Calculated properties

## Ca2NpS4 (Pbam)
r2SCAN shifted to the HSE06 gap results
computed onset above band gap: 0.17 eV
onset of direct absorption at 10 per μm: 3.05 eV
direct absorption at 589 nm: 0.00 per μm
efficiency of an ideal solar cell 0.5 μm thick by direct absorption: 9.8 %

## monoclinic PdSnSe$_{4}$ (C2/m, monoclinic), ultrathin sheet, 1L
rVV10 results
cleavage energy: 0.51 J/m²

## rhombohedral Sc$_{3}$CF$_{3}$ (R-3, rhombohedral)
r2SCAN+rVV10 results
mean Bader basin volume (Sc): 10.6 Å³
mean Bader basin volume (C): 17.5 Å³
mean Bader basin volume (F): 12.9 Å³

## orthorhombic Ba$_{2}$BiFeO$_{5}$ (Cmc2$_{1}$, orthorhombic)
r2SCAN+U results
energy above hull: 80 meV/atom
density: 6.54 g/cm³
formation energy with spin-orbit coupling: -2.143 eV/atom